Simulation summary

## SrAu10Sn (space group Pmmm)
DFT-r2SCAN results
plasma frequency: 4.68 eV
rms Fermi velocity: 6.92 ×10⁵ m/s
resistivity times mean free path: 16.5 ×10⁻¹⁶ Ω m²
lowest plasma frequency: 4.19 eV
highest plasma frequency: 5.32 eV
resistivity times mean free path along best axis: 13.8 ×10⁻¹⁶ Ω m²

## Ba2Au7Sn (space group P-4m2, No. 115)
DFT-r2SCAN results
plasma frequency: 3.92 eV
rms Fermi velocity: 6.06 ×10⁵ m/s
resistivity times mean free path: 20.8 ×10⁻¹⁶ Ω m²
lowest plasma frequency: 3.18 eV
highest plasma frequency: 4.24 eV
resistivity times mean free path along best axis: 18.2 ×10⁻¹⁶ Ω m²

## Sc2Ni3Ru (space group R-3m)
DFT-r2SCAN results
plasma frequency: 3.70 eV
rms Fermi velocity: 2.95 ×10⁵ m/s
resistivity times mean free path: 11.9 ×10⁻¹⁶ Ω m²
lowest plasma frequency: 3.55 eV
highest plasma frequency: 3.97 eV
resistivity times mean free path along best axis: 9.72 ×10⁻¹⁶ Ω m²

## Rb2BaTlAs2 (space group Pmc21, No. 26)
r²SCAN+rVV10 results
plasma frequency: 1.66 eV
rms Fermi velocity: 3.70 ×10⁵ m/s
resistivity times mean free path: 68.9 ×10⁻¹⁶ Ω m²
lowest plasma frequency: 0.37 eV
highest plasma frequency: 2.26 eV
resistivity times mean free path along best axis: 36.5 ×10⁻¹⁶ Ω m²

## ScNiSi2 (space group Immm, No. 71)
DFT-r2SCAN results
plasma frequency: 3.67 eV
rms Fermi velocity: 4.51 ×10⁵ m/s
resistivity times mean free path: 18.3 ×10⁻¹⁶ Ω m²
lowest plasma frequency: 2.88 eV
highest plasma frequency: 4.20 eV
resistivity times mean free path along best axis: 14.1 ×10⁻¹⁶ Ω m²

## BaAu4Bi4 (space group P42/nmc)
r²SCAN+rVV10 results
plasma frequency: 3.31 eV
rms Fermi velocity: 4.89 ×10⁵ m/s
resistivity times mean free path: 24.9 ×10⁻¹⁶ Ω m²
lowest plasma frequency: 2.71 eV
highest plasma frequency: 3.57 eV
resistivity times mean free path along best axis: 21.8 ×10⁻¹⁶ Ω m²

## ZrTa3Ru4 (space group Pmmm, No. 47)
DFT-r2SCAN results
plasma frequency: 4.48 eV
rms Fermi velocity: 4.16 ×10⁵ m/s
resistivity times mean free path: 11.2 ×10⁻¹⁶ Ω m²
lowest plasma frequency: 3.80 eV
highest plasma frequency: 4.97 eV
resistivity times mean free path along best axis: 9.61 ×10⁻¹⁶ Ω m²

## ZrCu4Al (space group P6/mmm)
DFT-r2SCAN results
plasma frequency: 5.07 eV
rms Fermi velocity: 4.71 ×10⁵ m/s
resistivity times mean free path: 10.0 ×10⁻¹⁶ Ω m²
lowest plasma frequency: 4.70 eV
highest plasma frequency: 5.24 eV
resistivity times mean free path along best axis: 9.30 ×10⁻¹⁶ Ω m²

## HgGeS (space group Pmmn, No. 59)
r²SCAN+rVV10 results
plasma frequency: 1.14 eV
rms Fermi velocity: 4.75 ×10⁵ m/s
resistivity times mean free path: 187 ×10⁻¹⁶ Ω m²
lowest plasma frequency: 0.98 eV
highest plasma frequency: 1.33 eV
resistivity times mean free path along best axis: 146 ×10⁻¹⁶ Ω m²

## CoSnSe3 (space group P21/m, No. 11)
r²SCAN+rVV10 results
plasma frequency: 1.80 eV
rms Fermi velocity: 3.05 ×10⁵ m/s
resistivity times mean free path: 49.9 ×10⁻¹⁶ Ω m²
lowest plasma frequency: 1.08 eV
highest plasma frequency: 2.60 eV
resistivity times mean free path along best axis: 24.7 ×10⁻¹⁶ Ω m²

## Ag2Au3 (space group P4/m, No. 83)
DFT-r2SCAN results
plasma frequency: 7.64 eV
rms Fermi velocity: 12.2 ×10⁵ m/s
resistivity times mean free path: 10.7 ×10⁻¹⁶ Ω m²
lowest plasma frequency: 7.55 eV
highest plasma frequency: 7.69 eV
resistivity times mean free path along best axis: 10.4 ×10⁻¹⁶ Ω m²

## NbRu6Al5 (space group Cmmm, No. 65)
DFT-r2SCAN results
plasma frequency: 4.52 eV
rms Fermi velocity: 3.95 ×10⁵ m/s
resistivity times mean free path: 11.0 ×10⁻¹⁶ Ω m²
lowest plasma frequency: 4.18 eV
highest plasma frequency: 4.82 eV
resistivity times mean free path along best axis: 10.4 ×10⁻¹⁶ Ω m²

## ScCrRu4Ga2 (space group P4/mmm, No. 123)
DFT-r2SCAN results
plasma frequency: 3.36 eV
rms Fermi velocity: 3.00 ×10⁵ m/s
resistivity times mean free path: 15.0 ×10⁻¹⁶ Ω m²
lowest plasma frequency: 2.66 eV
highest plasma frequency: 3.67 eV
resistivity times mean free path along best axis: 12.9 ×10⁻¹⁶ Ω m²

## Gd2YNiPt2Sn3 (space group Amm2, No. 38)
DFT-r2SCAN results
plasma frequency: 2.54 eV
rms Fermi velocity: 4.26 ×10⁵ m/s
resistivity times mean free path: 34.8 ×10⁻¹⁶ Ω m²
lowest plasma frequency: 1.82 eV
highest plasma frequency: 3.27 eV
resistivity times mean free path along best axis: 22.5 ×10⁻¹⁶ Ω m²

## Yb2PdWO6 (space group C2/m)
r²SCAN+U results
plasma frequency: 0.36 eV
rms Fermi velocity: 0.22 ×10⁵ m/s
resistivity times mean free path: 94.4 ×10⁻¹⁶ Ω m²
lowest plasma frequency: 0.20 eV
highest plasma frequency: 0.42 eV
resistivity times mean free path along best axis: 64.7 ×10⁻¹⁶ Ω m²

## Mg4InGa (space group P4/mmm, No. 123)
DFT-r2SCAN results
plasma frequency: 5.32 eV
rms Fermi velocity: 7.96 ×10⁵ m/s
resistivity times mean free path: 14.6 ×10⁻¹⁶ Ω m²
lowest plasma frequency: 4.90 eV
highest plasma frequency: 5.52 eV
resistivity times mean free path along best axis: 13.6 ×10⁻¹⁶ Ω m²